Computed values

r2SCAN+rVV10 run on IrHgCl₆ [C2] finished: calculated full band gap of the gapped spin channel = 2.47 eV
r²SCAN run on Cu2CoSn3S8 [R-3m] finished: calculated full band gap of the gapped spin channel = 0.88 eV
r²SCAN run on Sm5Pt2O12 [C2/m] (remark: 4f levels left out) finished: calculated full band gap of the gapped spin channel = 2.39 eV
r²SCAN run on PdRhO4 [P21/c] finished: calculated full band gap of the gapped spin channel = 0.50 eV
r²SCAN run on Cu₃GeF₈ [C222] finished: calculated full band gap of the gapped spin channel = 1.48 eV
r²SCAN run on AlIrCoCr [F-43m] finished: calculated full band gap of the gapped spin channel = 1.41 eV
r2SCAN+rVV10 run on MnNa₂Te₃ [C2/m] finished: calculated full band gap of the gapped spin channel = 1.47 eV
r²SCAN run on CdTlNa₂F₈ [Pmmm] finished: calculated full band gap of the gapped spin channel = 3.67 eV
r2SCAN+U+rVV10 run on LiV3I8 [R-3m] finished: calculated full band gap of the gapped spin channel = 3.43 eV